{"formula": "Heusler Co2FeSi", "case": "neutral iron vacancy defect, μ_Fe at the Fe-rich limit", "xc": "r2SCAN", "formation energy before relaxation [eV]": 1.29, "Δμ_tot [μB]": -7.6}
{"formula": "ScAg5", "sg": "P4/mmm", "xc": "HSE06", "K_0 [GPa]": 86}
{"formula": "Mg6SeS5", "sg": "C2/m", "case": "N on Se's site", "xc": "HSE06", "remark": "further charges may be stable", "acceptor level (−/0) above E_v [eV]": 0.34, "acceptor level (−/0) below E_c [eV]": 3.20}
{"formula": "B2Al5P7", "sg": "R3m", "case": "pressurized to 8 GPa", "xc": "GFN1-xTB (tight binding)", "cell volume per atom [Å³ per atom]": 17.4}
{"formula": "ordered LiTa0.5Nb0.5O3", "sg": "P4mm", "xc": "r2SCAN", "effective mass of electrons in the (001) plane [m_0]": 0.36, "effective electron mass in the c direction [m_0]": 41}
{"formula": "P-3m1 PdTe2(0001) on Fm-3m Co2FeAl(111)", "xc": "r2SCAN+rVV10", "interfacial work of separation [J/m²]": 3.24, "minimum interfacial distance [Å]": 2.55, "work function difference (PdTe2 minus Co2FeAl) [eV]": 0.821}
{"formula": "tetragonal ZnSnAs2(101) grown on tetragonal AgGaSe2(101)", "xc": "r2SCAN+rVV10", "interfacial work of separation [J/m²]": 0.94, "minimum distance across the interface [Å]": 2.43}
{"formula": "Ca3CeNp2N6", "sg": "C2/m", "xc": "r2SCAN", "closest Np–N contact distance [Å]": 2.37, "closest Ce–N contact distance [Å]": 2.41, "closest Ca–N contact distance [Å]": 2.56}
{"formula": "ordered ZnSe0.2S0.8", "sg": "I-4m2", "case": "temp. 600 K", "xc": "r2SCAN", "frequency at which the normalised accumulated lattice thermal conductivity reaches 50% [1/cm]": 44, "frequency at which the normalised accumulated lattice thermal conductivity reaches 90% [1/cm]": 97}
{"formula": "MgGeTe2", "sg": "R-3m", "xc": "r2SCAN+rVV10", "cell volume per atom [Å³ per atom]": 26.5}
{"formula": "Ca2Pt5AuAl4", "sg": "Cmmm", "case": "uniaxial strain ε = -0.75% along [001]", "xc": "r2SCAN", "lowest optical phonon frequency at Γ (imaginary shown as negative) [1/cm]": 31.54}
{"formula": "Pd2Cu2Sb", "sg": "R-3m", "xc": "r2SCAN", "formation energy from the elements [eV atom⁻¹]": -0.18}
{"formula": "BaSe2S", "sg": "Cc", "xc": "r2SCAN+rVV10 shifted to the HSE06 gap", "refractive index n_b at 589 nm": 2.39, "refractive index (589 nm, 8° from c)": 2.59, "refractive index at 589 nm nearly normal to the bc plane": 3.00}
{"formula": "MnPd4Ni3", "sg": "I4/mmm", "xc": "PET-OMat-S (machine-learned potential)", "formation energy from the elements [eV atom⁻¹]": -0.08}
{"formula": "RbCu2VS4", "sg": "Ama2", "case": "interstitial H, in the growth that favours it most", "xc": "r2SCAN with HSE06 band edges", "formation energy (E_F = E_g/2) [eV]": 1.51}
{"formula": "LaZr4Se8", "sg": "R-3m", "xc": "r2SCAN+rVV10", "closest Zr–Se contact distance [Å]": 2.67, "closest La–Se contact distance [Å]": 2.93}
{"formula": "Ge3Te2Se", "sg": "P3m1", "case": "temp. 600 K", "xc": "r2SCAN+rVV10", "κ_L along a [W/m·K]": 1.2, "b-axis lattice thermal conductivity [W/m·K]": 1.2, "c-axis lattice thermal conductivity [W/m·K]": 0.67}
{"formula": "amorphous Sb16Te44Se40", "xc": "r2SCAN+rVV10", "remark": "a learned potential made the glass", "density ρ [g cm⁻³]": 5.409, "tensile modulus [GPa]": 19.322, "average coordination number": 2.360, "mean bond distance [Å]": 2.696, "formation energy E_f [eV atom⁻¹]": 0.005}
{"formula": "CsLiMoF6", "sg": "C2", "xc": "HSE06", "size of the largest magnetic moment inside any molybdenum atomic sphere [μB]": 1.09}
{"formula": "4H-CdBr2(0001) [4H polytype] grown on trigonal Pd3P2S8(0001)", "xc": "r2SCAN+rVV10", "interfacial work of separation [J/m²]": 0.0922, "minimum interfacial distance [Å]": 3.77, "interface dipole potential step ΔV [eV]": 0.00354}
{"formula": "La3RhAl3Ge2", "sg": "P-62m", "xc": "PET-MAD-S 1.6 (machine-learned potential)", "lowest optical phonon frequency at Γ (imaginary shown as negative) [1/cm]": 79.41}
{"formula": "face-centered cubic Pd(111) grown on cubic Fe(110)", "xc": "r2SCAN+rVV10", "interfacial work of separation [J/m²]": 5.02, "minimum interfacial distance [Å]": 2.34, "work function difference (Pd minus Fe) [eV]": 0.232}
{"formula": "W2Au3P5", "sg": "Pm", "case": "no spin", "xc": "r2SCAN+rVV10", "formation energy from the elements [eV atom⁻¹]": -0.21}
{"formula": "Sc3Se2S(103) slab", "sg": "Immm", "xc": "r2SCAN", "E_vac − E_F [eV]": 2.95}
{"formula": "Mo2Rh9Zn", "sg": "P4/mmm", "xc": "r2SCAN", "absolute value of eQV_zz/h at the zinc nucleus [MHz]": 4.47, "highest Zn NQR frequency [MHz]": 1.34}
{"formula": "Ti2Zn3", "sg": "I4/mmm", "xc": "r2SCAN", "color coordinate L*": 76, "CIELAB a* (+ red, − green)": 2, "yellowness (b*)": 2, "chroma C*": 3}
{"formula": "Ca2AgAl7", "sg": "P4mm", "xc": "r2SCAN", "plasma energy ħω_p [eV]": 4.22, "rms Fermi velocity ⟨v_F²⟩^(1/2) [×10⁵ m/s]": 8.23, "ρ_0λ product [×10⁻¹⁶ Ω m²]": 24.4, "minimum plasma energy ħω_p [eV]": 1.30, "maximum plasma frequency [eV]": 5.08, "resistivity × MFP along the best axis [×10⁻¹⁶ Ω m²]": 17.0}
{"formula": "CuAgAu4Zn2", "sg": "R-3m", "xc": "r2SCAN", "D(E_F) with spin-orbit interaction [per eV per atom]": 0.25}
{"formula": "Ba5GeO4Br6", "sg": "C2/c", "xc": "r2SCAN+rVV10", "closest Ge–O contact distance [Å]": 1.76, "closest Ba–O contact distance [Å]": 2.60, "closest Ba–Br contact distance [Å]": 3.16}
{"formula": "SrAg6Al4Ge2O12", "sg": "C2/m", "xc": "r2SCAN, for the best-conducting or the mean polarisation", "interband onset energy (interband ε₂ = 1, best-conducting or average polarisation) [eV]": 3.74, "first plasmon energy E_p (best-conducting or mean polarisation) [eV]": 2.18}
{"formula": "Cs2Cu2USe4", "sg": "C2/m", "xc": "HSE06", "calculated lowest direct bandgap [eV]": 1.81}
{"formula": "γ′-TiNi3", "xc": "PET-OMat-S (machine-learned potential)", "remark": "without LO-TO splitting", "highest phonon wavenumber at q = 0 (without LO–TO splitting) [1/cm]": 271}